First-principles data

tetragonal Hf₂GeSiO₈ in I4̄, (001) plane strained biaxially by +1.5%; PBEsol; electron effective mass m* 1.25 m_e
monoclinic KHgBrF₂ in P2₁/m; r²SCAN+rVV10; electron effective mass m* 0.58 m_e
triclinic LuIn₂AuO₆ in P1̄; vdW-DF-cx; electron effective mass m* 0.91 m_e
monoclinic RbUOSe₂ in P2₁/m; r²SCAN+rVV10; electron effective mass m* 23.00 m_e
rhombohedral Ga₂Al₃P₅ in R3m, under uniaxial strain of +2.4% in the [112̄0] direction; PBEsol; electron effective mass m* 0.35 m_e
La6N3S4Br in Pnma; r²SCAN; electron effective mass m* 1.90 m_e
CsRbCa2P2 in P4mm; TPSS; electron effective mass m* 0.28 m_e
tetragonal ZrSnSi₂O₈ in I4̄, (001) plane strained biaxially by +3%; MS-B86bl; electron effective mass m* 0.45 m_e